Ti2V3C4 (#12) | r2SCAN | electron phonon coupling lambda 0.41 | three lowest branches share of lambda 24 % | superconducting temperature 0.85 K | superconducting temperature anisotropic 2.6 K | superconducting temperature by McMillan's formula 1.0 K | superconducting temperature by Allen and Dynes formula 1.0 K
Mg3MoN4 (#31), Li-for-Mg substitution (LiMg), on the 2a site, fractional coordinates 0, 0.16, 0 | r2SCAN with HSE06 band edges (remark: further charges may be stable) | unpaired electrons (charge 0) 1 | unpaired electrons (charge -1) 0.00
Y3Co7Ni2 (#166) | r2SCAN | plasma frequency 3.20 eV | rms Fermi velocity 2.61 ×10⁵ m/s | resistivity times mean free path 15.0 ×10⁻¹⁶ Ω m² | lowest plasma frequency 3.07 eV | highest plasma frequency 3.46 eV | resistivity times mean free path along best axis 13.7 ×10⁻¹⁶ Ω m²
ordered AlP0.5Sb0.5 (#122), (110) face, slab thickness = 6.2 Å | r2SCAN+D3(BJ) | surface electron affinity 4.99 eV
Cs3Rb2UO6 (#12) | r2SCAN | mean Bader charge (Cs) 0.82 e | mean Bader charge (Rb) 0.84 e | mean Bader charge (U) 2.91 e | mean Bader charge (O) -1.18 e
MnInGaBr4 (P21/m) | r2SCAN+U+rVV10 | net moment 0.00 μB per atom
Fe2P2O7 (P21/c) | r2SCAN+U and HSE06 | electronic permittivity 3.00 | ionic permittivity 6.48 | refractive index 1.73 | birefringence 0.020 | reflectance below the gap 0.072 | electronic polarisability 11.7 Å³ per formula unit
Nb9WO25 (C2), (100) surface, ending in half a plane of O over NbO | r2SCAN+U | surface energy 0.98 J/m²
Bi2OS2 (#129) | r2SCAN+rVV10 (remark: without LO-TO splitting) | top optical phonon 483 cm⁻¹
ordered ZnTe0.5Se0.5 (#160), Ag interstitial (Ag_i) | r2SCAN+rVV10 | volume that one added Ag atom takes up 20.2 Å³ | change of the cell's net moment with one Ag atom added 0.00 μB
MgSeO4 (#64) | r2SCAN | distance to the next valence band 0.00 eV
Cu(111)/Ti-ended CaTiO3(010) (orthorhombic perovskite type) interface | r2SCAN+rVV10 with HSE06 band edges | electron barrier 0.38 eV